First-principles data

[HSE06] CdZn2Te3 (Cc), missing zinc atom (VZn), Wyckoff position 4a (0.0, 0.25, 0.5): transition level above valence band (0/-2) = 0.45 eV, transition level below conduction band (0/-2) = 1.56 eV
[HSE06] Ga2SbTe4Cl7 (P21/c): computed band gap = 1.91 eV
[r2SCAN with HSE06 band edges] RbC4N5 (P21/c), S on N's site, site 4e at 0.12 0.63 0.91, in equilibrium with the phases into which the crystal would decompose (remark: further charges may be stable): formation energy with Fermi level in mid gap = 1.06 eV
[HSE06] Sr3Fe3TaSi2O14 (P321): formation energy = -2.69 eV per atom
[r2SCAN] Co5Pt (Cmmm): elastic constant (C11) = 303 GPa, elastic constant (C12) = 160 GPa, elastic constant (C13) = 183 GPa, elastic constant (C22) = 274 GPa, elastic constant (C23) = 161 GPa, elastic constant (C33) = 308 GPa
[r2SCAN] MgTa2S4 (Imm2), at 300 kelvin: lattice thermal conductivity within one 100 nm grain (a) = 12 W/(m K), lattice thermal conductivity within one 100 nm grain (b) = 2.9 W/(m K), lattice thermal conductivity within one 100 nm grain (c) = 10 W/(m K)
[r2SCAN] Ag14InBi (P4/mmm): electrons per atom (filled shells, Bi 6s) = 1.9, band centre from the Fermi level (filled shells, Bi 6s) = -11.15 eV, electrons per atom (filled shells, Bi 6p) = 3.7, band centre from the Fermi level (filled shells, Bi 6p) = -3.59 eV
[r2SCAN+rVV10] TaRuAgCu (Pmmm): formation energy = 0.13 eV per atom
[HSE06] RbVP2S7(001) surface (C2), half a layer of Rb termination above S, from the bulk band edges: surface electron affinity = 2.64 eV
[r2SCAN+rVV10] TeO3 (C2/m): mean Bader charge (Te) = 3.38 e, mean Bader charge (O) = -1.13 e
[r2SCAN] Ir5Al (Cmmm): permittivity at 633 nm (ε1) = -8.8, permittivity at 633 nm (ε2) = 41
[r2SCAN] BaMgRhAl2 (P4/mmm): formation energy = -0.51 eV per atom
[PET-OMat-S (machine-learned potential)] AlB5N5As (P-6m2) (remark: doubtful: it includes the strain energy of another functional's geometry): formation energy = -0.01 eV per atom
[r2SCAN] Sr2Fe3O3Se2(010) surface (Pbam), Se termination above Sr: outer atoms move out from slab middle (Se) = 0.01 Å
[HSE06] V2(HPO4)3(PO4) (P1): sizes of the largest moments within atomic spheres (V) = 0.79 μB
[r2SCAN] Zr4Ru5In (P4/mmm): states at the Fermi level = 0.22 per eV per atom
[r2SCAN+rVV10] Tl2HgGeTe4 (I-42m): elastic constant (C11) = 38.4 GPa, elastic constant (C12) = 21.6 GPa, elastic constant (C13) = 18.0 GPa, elastic constant (C33) = 58.6 GPa, elastic constant (C44) = 13.3 GPa, elastic constant (C66) = 14.0 GPa
[r2SCAN] Ba2MoO4 (I4/mmm): volume = 15.7 Å³ per atom
[r2SCAN] Pd2SnSe3 (P-3m1), 119Sn Mössbauer spectrum: isomer shift against CaSnO3 or SnO2 (Sn) = 2.94 mm/s, quadrupole splitting (Sn) = 0.60 mm/s, field gradient Vzz (Sn) = -7.18 ×10²¹ V/m², field gradient's asymmetry (Sn) = 0.00
[r2SCAN+rVV10] K2BaNp2S7 (I4/mmm): nearest neighbours (Np–S) = 2.43 Å, nearest neighbours (K–S) = 3.16 Å, nearest neighbours (Ba–S) = 3.49 Å
[r2SCAN+U] BaNiF6 (R-3m): mean Bader charge (Ba) = 1.80 e, mean Bader charge (Ni) = 1.87 e, mean Bader charge (F) = -0.61 e
[HSE12s] TaMoSiC3 (P3m1), substitutional germanium on the carbon site (GeC) (next to 3 Mo and 1 Ta), 1 out of 12 (remark: doubtful: the average over energy may be far from the value at the Fermi level itself, and can even change the other way): density of states within about 0.4 eV of the Fermi level = 0.242 states/eV per atom
[r2SCAN with hybrid band edges] a-Y0.9B0.1O1.5 on top of GaN (remark: a learned potential made the glass): hole barrier = 1.298 eV
[PET-OMat-S (machine-learned potential)] SrZnBiSb (I4/mmm) (remark: without LO-TO splitting): highest zone-center phonon frequency = 160 cm⁻¹
[r2SCAN] Y4N3 (R-3m): density = 5.44 g/cm³, energy above competing phases = 20 meV/atom, cohesive energy = 6.07 eV/atom, states at Fermi level = 0.22 per eV per atom
[r2SCAN] ScMoAl2 (Immm): unscreened plasma energy of free electrons = 3.72 eV, least unscreened plasma energy over polarisations = 3.55 eV, lowest plasmon = 16.90 eV, sunlight absorbed by an opaque piece = 46 %, daylight through a 10 nm film = 17 %, width of hyperbolic range = 0.00 eV
[r2SCAN0] spinel Fe2GeO4 (remark: in its own antiferromagnetic order): net magnetic moment = 0.00 μB per atom
[r2SCAN] PbTiO3 (R-3c): onset of strong absorption (10 per μm) = 3.055 eV, reflectance at 589 nm = 24.92 %, refractive index at 589 nm = 2.993, extinction coefficient at 589 nm = 0.003, refractive index at 193 nm = 2.332, extinction coefficient at 193 nm = 1.715 [measured: PbTiO3 (tetragonal, P4mm): refractive index = 2.75 (at 589 nm)]
[r2SCAN, of the electrons alone, at long wavelengths] Zn2InSbO6 (R3): birefringence = 0.035, refractive index = 2.073
[r2SCAN+rVV10] zinc-blende InBi: interband ε2 (0.5 eV) = 7.9, interband ε2 (0.75 eV) = 10, interband ε2 (1 eV) = 20, interband ε2 (1.25 eV) = 25, interband ε2 (1.5 eV) = 18, interband ε2 (2 eV) = 12
[r2SCAN] La8Al2Ge (C2/m): reflectance (450 nm) = 61 %, reflectance (550 nm) = 63 %, reflectance (633 nm) = 63 %, reflectance (650 nm) = 63 %
[HISS+SOC] ordered In0.5Ga0.5Se0.5Te0.5 (P63mc), sheet, 1 ML: computed band gap = 2.59 eV